Within PET-MAD-S 1.6 (machine-learned potential), Tl3NbSe4 in I-43m, no. 217 is found to have a volume of the conventional unit cell (16 atoms) of 506.3 Å³. CdCN2 in R-3m was studied in B3LYP, where its unit-cell volume (hexagonal axes) equals 165.2 Å³, its number of formula units Z equals 3 and its volume per atom equals 13.77 Å³.